According to r2SCAN, tetragonal Fe₈Ir [I4/mmm] (remark: doubtful: it relaxed to a cell whose proportions differ from the given one's by over 8%) has a volume of the unit cell of 224.2 Å³, a number of formula units Z of 2 and a volume per atom of 12.45 Å³.
According to r2SCAN+U+rVV10, monoclinic WVRbCl₆ [Cm] has a cell volume V of 520.6 Å³ and a number of formula units Z of 2.
According to PBEsol, hexagonal Ti₂Ge [P6₃/mmc] has a volume of the unit cell (Z = 2) of 91.28 Å³ and a volume per atom of 15.21 Å³.
According to PET-OMat-S (machine-learned potential), CoFeN2 [P-4m2] has a conventional cell volume of 38.05 Å³ and a number of formula units Z of 1.